Simulation summary

Crystal, Symmetry, Theory, Formation energy [eV/atom]
PuLiAs2, Pm, r2SCAN meta-GGA, -1.01
Fe2CoPt3Ni2, R3m, DFT (PBEsol), 0.01
BaK6I8, Fm-3m, r²SCAN+rVV10, -1.75
ZnNi2Ga, P4/mmm, r²SCAN+rVV10, -0.33
VTaGe2, P21, r2SCAN meta-GGA, -0.26
La2MnIr3Si4, P-4m2, r2SCAN meta-GGA, -0.96
BaBe8As2P4, Immm, r²SCAN+rVV10, -0.46
Ag3Pt5, Cmmm, PET-OMat-S (machine-learned potential), 0.03